Calculated properties

* (001)-oriented hollandite-type KCr4O8 surface, top layer KCr4O8, then KCr4O8: DFT-r2SCAN shift of the outer K atoms toward the vacuum, relative to the slab midplane 0.42 Å, shift of the outer Cr atoms toward the vacuum, relative to the slab midplane -0.15 Å
* MgHg3Se4 (I-42m), (001) surface, ending in half a plane of Hg over 2 Se: r2SCAN+rVV10 shift of the outer Hg atoms toward the vacuum, relative to the slab midplane -1.32 Å
* (001)-oriented LaPdIn5 surface (P4/mmm, #123), top layer a half layer of Pd, then 2 In: DFT-r2SCAN shift of the outer Pd atoms toward the vacuum, relative to the slab midplane -0.77 Å
* (100)-oriented AuSb2F12 surface (P-1, #2), top layer F, then 2 F: r2SCAN+rVV10 shift of the outer F atoms toward the vacuum, relative to the slab midplane 0.01 Å
* (010)-oriented Ag3VSe2S2 surface (Cmm2, #35), top layer a half layer of Ag, then S: r2SCAN+rVV10 shift of the outer Ag atoms toward the vacuum, relative to the slab midplane -3.87 Å
* (103)-oriented LaRh2Si2 surface (I4/mmm, #139), top layer Rh, then Si: DFT-r2SCAN shift of the outer Rh atoms toward the vacuum, relative to the slab midplane -0.35 Å
* (101)-oriented Cr3Al4 surface (I4/mmm, #139), top layer Al, then Cr and Al: DFT-r2SCAN shift of the outer Al atoms toward the vacuum, relative to the slab midplane 0.08 Å
* MoO3 (Pc), (010) surface, ending in O over half a plane of O and O: r2SCAN+rVV10 shift of the outer O atoms toward the vacuum, relative to the slab midplane -0.31 Å
* SrAg2Si2 (I4/mmm), (101) surface, ending in half a plane of Sr over Ag: DFT-r2SCAN shift of the outer Sr atoms toward the vacuum, relative to the slab midplane -0.21 Å
* (101)-oriented Au2In surface (I4/mmm, #139), top layer a half layer of In, then Au: DFT-r2SCAN shift of the outer In atoms toward the vacuum, relative to the slab midplane -1.35 Å
* (101)-oriented Sc2Co surface (I4/mcm, #140), top layer Sc, then Co: DFT-r2SCAN shift of the outer Sc atoms toward the vacuum, relative to the slab midplane -0.02 Å
* MgGaN (P4/nmm), (100) surface, ending in MgGaN over MgGaN: DFT-r2SCAN shift of the outer Mg atoms toward the vacuum, relative to the slab midplane -0.30 Å, shift of the outer Ga atoms toward the vacuum, relative to the slab midplane 0.23 Å, shift of the outer N atoms toward the vacuum, relative to the slab midplane -0.25 Å
* (130)-oriented Ti4ZnN2 surface (Cmcm, #63), top layer Zn, then 3 Ti: DFT-r2SCAN shift of the outer Zn atoms toward the vacuum, relative to the slab midplane 0.14 Å
* Ta5Sb4 (I4/m), (110) surface, ending in Sb over Ta: DFT-r2SCAN shift of the outer Sb atoms toward the vacuum, relative to the slab midplane 0.05 Å
* (10-13)-oriented Hf2Ti3N4 surface (P-3m1, #164), top layer Ti, then HfN2, Ti and HfN2: DFT-r2SCAN shift of the outer Ti atoms toward the vacuum, relative to the slab midplane -0.18 Å
* (010)-oriented CuPSe surface (Pnma, #62), top layer CuPSe, then CuPSe: DFT-r2SCAN shift of the outer Cu atoms toward the vacuum, relative to the slab midplane -0.50 Å, shift of the outer P atoms toward the vacuum, relative to the slab midplane -0.16 Å, shift of the outer Se atoms toward the vacuum, relative to the slab midplane 0.22 Å
* scandium sulfate (Sc2(SO4)3) (R-3c, #167), (01-12) slab, top layer O, then SO2: DFT-r2SCAN shift of the outer O atoms toward the vacuum, relative to the slab midplane -0.03 Å